Computed values

Hg$_7$P$_6$Br$_4$ in P2$_1$/c, #14 was studied in r2SCAN meta-GGA, where its second-order elastic constant C$_{11}$ equals 50.6 GPa, its second-order elastic constant C$_{12}$ equals 27.1 GPa, its second-order elastic constant C$_{13}$ equals 23.6 GPa, its second-order elastic constant C$_{22}$ equals 54.7 GPa, its second-order elastic constant C$_{23}$ equals 24.8 GPa and its second-order elastic constant C$_{33}$ equals 59.4 GPa. Within r2SCAN meta-GGA, Ca3Pd4In2 in C2/m is found to have a second-order elastic constant C$_{44}$ of 27.9 GPa, a second-order elastic constant C$_{55}$ of 19.8 GPa, a second-order elastic constant C$_{66}$ of 21.1 GPa, a second-order elastic constant C$_{15}$ of 2.9 GPa, a second-order elastic constant C$_{25}$ of 9.4 GPa and a second-order elastic constant C$_{35}$ of 8.2 GPa. Within r2SCAN+U, CoGeF$_6$ in R$\bar{3}$, #148 is found to have a second-order elastic constant C$_{11}$ of 69.8 GPa, a second-order elastic constant C$_{12}$ of -7.4 GPa, a second-order elastic constant C$_{13}$ of 32.7 GPa, a second-order elastic constant C$_{33}$ of 103 GPa, a second-order elastic constant C$_{44}$ of 55.0 GPa and a second-order elastic constant C$_{14}$ of -24.5 GPa. Within r2SCAN meta-GGA, La$_4$MgAg$_3$ in Pmmm, #47 is found to have a second-order elastic constant C$_{44}$ of 9.0 GPa, a second-order elastic constant C$_{55}$ of 23.2 GPa and a second-order elastic constant C$_{66}$ of 27.3 GPa.